Simulation summary

| Formula | Symmetry | Case | Theory | Remark | RPA energy released on N₂ uptake [eV per molecule] |
|---|---|---|---|---|---|
| Ir₃Pt₃Zr₂ | P6₃/mmc | reaction: uptake_N2 | the RPA on a reaction (on r²SCAN's orbitals, with some energies from r²SCAN) | from its rivals | 0.96 |